Calculated properties

| Formula | Symmetry | System | Method | Remark | Result | experiment |
|---|---|---|---|---|---|---|
| Ga8As7P | F-43m | As_{i}, under the most favorable growth conditions for the defect | r²SCAN with HSE06 band edges | - | midgap formation energy 3.47 eV | - |
| Sr2BiIrO6 | P2_1/c | - | r²SCAN | has imaginary modes | frequency of the most unstable phonon mode -90 cm^-1 | - |
| Zn3Ni4Sb2O12 | C2/c | (20-1) surface | r²SCAN+U | - | surface formation energy 1.4 J/m2 | - |
| MgCu2SiS4 | Pmn21 | Pb substituting for Cu, 1 in 8 | WC | - | calculated largest energy gap near the Fermi level 1.260 eV; calculated gap between the highest occupied and lowest unoccupied levels 0.000 eV | undoped MgCu2SiS4 (orthorhombic, Pmn21): band gap 3.2 eV |
| K4Cu2SbBi | Amm2 | Sn_{Sb}, 1 out of 4 | mBEEF | doubtful | M_tot per cell 0.500 μB; maximum spin magnetic moment on a single atom 0.124 μB | - |
| Tl2SrP2O6 | C2/m | - | r²SCAN | - | E(VB) − E(VB−1) 0.71 eV | - |
| Sc4Zr2Cu8Be12Zn3 | C2/m | - | r²SCAN | - | E_compound − E_competing phases 28 meV/atom; density of states at the Fermi energy 0.34 per eV per atom | - |
| RhPt5Ni4 | P4/mmm | - | MACE-MPA-0 (machine-learned potential) | - | elastic stiffness c44 115.1 GPa; ν (Hill average) 0.330; longitudinal wave velocity of the polycrystalline aggregate 4.647 km/s; polycrystalline transverse sound velocity 2.341 km/s; Debye temperature from elastic constants 326.4 K | - |
| Zn3FeCr8Se16 | R3m | - | r²SCAN | - | net magnetic moment μ 0.7 μB per atom | - |
| La3Cu2Zn9 | Immm | - | r²SCAN | - | E_f -0.3 eV/atom | - |
| Cs4NaCd3F12 | Im-3m | - | HSE | - | calculated band gap in one spin channel 6.64 eV | - |
| ScRu2Ga | P4/mmm | - | r²SCAN | - | logarithmic derivative of the magnetic moment with respect to volume 8.01; bulk modulus under hydrostatic loading 183 GPa | - |
| YCuSbO | P4/nmm | - | r²SCAN | - | density of states at the Fermi level with spin-orbit coupling 0.20 per eV per atom | - |
| GaAlAs2 | P3m1 | +1% biaxial strain in the (0001) plane | r²SCAN | - | cell volume per atom 23 Å³ per atom | - |
| CoAl2 | P4/mmm | Co_{i}^{×}, supercell of 24 atoms, under aluminum-rich conditions | r²SCAN+rVV10 | - | formation energy E_f 0.4 eV | - |
| Na3Ag5F8 | R-3m | - | r²SCAN | - | shortest Na–F distance 2.29 Å; shortest Ag–F distance 2.40 Å | - |
| C12H26Cl2N6O12Pd | P-1 | - | r²SCAN+rVV10 | - | principal EFG component V_zz at the Cl site 0.50 ×10²¹ V/m²; EFG asymmetry parameter η at the Cl site 0.90; magnitude of the Cl quadrupole coupling constant 0.980 MHz; maximum chlorine nuclear quadrupole resonance (NQR) frequency 0.552 MHz | - |
| Zr3NiSi3 | C2/m | - | r²SCAN | - | interband part of Im ε(ω) at a photon energy of 0.5 eV 63; interband part of Im ε(ω) at a photon energy of 0.75 eV 42; interband part of Im ε(ω) at a photon energy of 1 eV 30; interband part of Im ε(ω) at a photon energy of 1.25 eV 27; interband part of Im ε(ω) at a photon energy of 1.5 eV 24; interband part of Im ε(ω) at a photon energy of 2 eV 20 | - |
| lanthanum tungsten nitride (LaWN3) | Pmc2_1 | - | r²SCAN | - | number of 2p electrons per nitrogen atom in filled states 4.0; centre of gravity of the occupied N 2p states with respect to the top of the valence band -3.04 eV | - |
| V3Zn | Pm-3m | in the V3Ag lattice | r²SCAN | - | net magnetic moment μ 0.4 μB per atom | - |
| h-BN | P63/mmc | Al on B's site next to Al on B's site | HSE | - | association energy (E_F at the VBM, energy released on pairing) 0.73 eV | - |
| LaSeBr | Pnma | in the LaSeCl lattice | GGA-PBEsol | - | calculated direct band gap 0.841 eV | - |
| TiCoSi | P-62m | - | rev-vdW-DF2 | - | DOS within ~0.2 eV of E_F 0.704 states/eV per atom | - |
| La3CuGaSe7 | P6_3 | - | r²SCAN+rVV10 | - | number of 5d electrons per lanthanum atom in filled states 1.8; number of 4f electrons per lanthanum atom in filled states 0.2; centroid of the occupied La 4f PDOS (E_F = 0) -1.24 eV; number of 3d electrons per copper atom in filled states 9.7; centroid of the occupied Cu 3d PDOS (E_F = 0) -1.87 eV; number of 4s electrons per gallium atom in filled states 1.0 | - |
| Y4SiS3 | Pm-3m | - | r²SCAN | - | color coordinate L* 60; a* 3; CIE b* 2; chroma C* 4 | - |
| Y4PdAg2Ga | R-3m | - | r²SCAN | - | bare intraband plasma frequency ħω_p 4.15 eV; lowest principal unscreened plasma frequency 4.00 eV; position of the lowest plasmon resonance 11.73 eV; quasi-static Q_LSPR (−ε_1/ε_2) at 633 nm 0.17; solar absorptivity of the opaque material 44 %; luminous transmittance of a 10 nm thick film 42 % | - |
| barium iron molybdate (Ba2FeMoO6) | Immm | - | r²SCAN+U | - | E_f -2.5 eV/atom | - |
| La2Au3Ga4Sn | P-4m2 | - | r²SCAN | - | width of the energy range where the principal components of Re ε differ in sign 0.00 eV; mean interband ε″ (800–2500 nm) 30 | - |
| cesium silver antimony chloride double perovskite | - | electron carriers | HSE06 with spin–orbit coupling | - | thermoelectric power at 900 K and a carrier density of 1e+18 cm⁻³ -628 μV/K; thermoelectric power at 900 K and a carrier density of 1e+19 cm⁻³ -430 μV/K; thermoelectric power at 900 K and a carrier density of 1e+20 cm⁻³ -237 μV/K; thermoelectric power at 900 K and a carrier density of 1e+21 cm⁻³ -74 μV/K | - |
| Fe2Ru4GaAl | P4/mmm | - | r²SCAN | - | calculated bandgap energy 0.0 eV | - |
| Fm-3m Co2MnSi(110) grown on Pnma SrHfO3(001) | - | - | r²SCAN+rVV10 | - | shortest interatomic distance across the interface 1.89 Å; interfacial dipole energy 1.41 eV | - |
| Immm Nb3B4(001) on F-43m GaP(110) | - | - | r²SCAN+rVV10 | - | shortest interatomic distance across the interface 2.43 Å; interfacial dipole energy -1.09 eV | - |